According to hybrid DFT (HSE06), Au2 Sb2 Te1 in #36 has a theoretical band gap of 0.0 eV. According to hybrid DFT (HSE06), Cl8 In2 Rb1 Ta1 in #10 has a theoretical band gap of 1.5 eV. According to evGW0@r²SCAN, Li2 S2 Sc1 Se2 Tl1 in #1 (under uniaxial strain of -1.5% in the [010] direction) has a theoretical band gap of 3.3 eV. According to hybrid DFT (HSE06), Br2 Cu1 Fe1 I2 in #1 ((001) biaxial strain, ε = +2%) has a theoretical band gap of 2.0 eV. According to hybrid DFT (HSE06), Ca2 Ga1 Te5 Y1 in #36 has a theoretical band gap of 1.4 eV. According to r²SCAN+SOC, La1 Pb1 (001) in #141 (5.5 Å thick layer) has a theoretical band gap of 0.0 eV. At the hybrid DFT (HSE06) level, La1 Na1 O8 Se2 in #2 shows a theoretical band gap of 5.9 eV. According to DFT (r2SCAN), Al2 Cu1 I1 S3 in #8 (under uniaxial strain of +3% in the [100] direction) has a theoretical band gap of 2.0 eV. According to DFT-PBEsol, Ag1 Ta1 W2 in #225 has a theoretical band gap of 0.0 eV. According to GW (G₀W₀@r²SCAN), ordered Mg0.8Zn0.2Se in #160 has a theoretical band gap of 3.6 eV. According to hybrid DFT (HSE06), N2 Te3 Y4 in #52 has a theoretical band gap of 2.2 eV. At the DFT (LDA) level, Cu1 Sb2 U1 in #129 shows a theoretical band gap of 0.0 eV. According to hybrid DFT (HSE06), ordered GaSb0.5P0.5 in #115 has a theoretical band gap of 0.9 eV. At the hybrid DFT (HSE06) level, Bi2 Ca1 Mg5 N2 in #139 shows a theoretical band gap of 0.9 eV. According to hybrid DFT (HSE06), Al1 Mg14 Ni1 O16 in #47 has a theoretical band gap of 2.6 eV. According to DD-RSH-CAM with spin-orbit coupling, K2GeSi6O15 in P-1 has a theoretical band gap of 9.3 eV. According to DD-r²SCANH with spin-orbit coupling, chalcopyrite LiInTe2 has a theoretical band gap of 2.5 eV. As measured, LiInTe2 (I-42d) has a band gap of 1.5 eV (tetragonal, direct). At the hybrid DFT (HSE06) level, the (100) surface of Ti2Mo3Si3 in Ibam (9.6 Å film) shows a theoretical band gap of 0.0 eV. At the hybrid DFT (HSE06) level, Pt3 Si4 Ti1 Y2 in #115 shows a theoretical band gap of 0.0 eV. According to hybrid DFT (HSE06), Cr1 Ru3 (11-20) in #187 (8.0 Å thick layer) has a theoretical band gap of 0.0 eV. According to DFT (r2SCAN), Hf1 Mo1 Ni1 Ti1 (110) in #99 (4.5 Å thick layer) has a theoretical band gap of 0.0 eV. At the DD-RSH-CAM with spin-orbit coupling level, K2 Pd1 Te2 in #71 shows a theoretical band gap of 1.1 eV. According to hybrid DFT (HSE06), Ge4 La2 Pt3 Ti1 in #115 has a theoretical band gap of 0.0 eV. According to an optimally tuned hybrid with spin-orbit coupling, ordered Ba0.5Ca0.5O2 in #2 has a theoretical band gap of 6.3 eV. According to SCAN0, As1 Ga2 In1 P2 in #119 ((001) plane strained biaxially by +3.6%, remaining dimensions unchanged) has a theoretical band gap of 1.7 eV. According to hybrid DFT (HSE06), Ba2STe in P4/mmm has a theoretical band gap of 2.5 eV. According to r²SCAN+D3(BJ), O6 Pt1 Sr1 Te1 in #149 has a theoretical band gap of 2.7 eV. At the r²SCAN+rVV10 level, Bi2 Cs1 K3 Zn1 in #194 shows a theoretical band gap of 0.9 eV. According to DFT (r2SCAN), Ga3 Sr5 in #140 has a theoretical band gap of 0.0 eV. According to DFT (r2SCAN), Cr1 H6 Rb3 (110) in #225 (9.3 Å thick layer) has a theoretical band gap of 2.2 eV. At the hybrid DFT (HSE06) level, ordered NaIn0.5Ga0.5H2 in #38 (under uniaxial strain of +1.6% in the [001] direction) shows a theoretical band gap of 1.4 eV. At the hybrid DFT (HSE06) level, C27H27NO4 in #1 shows a theoretical band gap of 4.9 eV.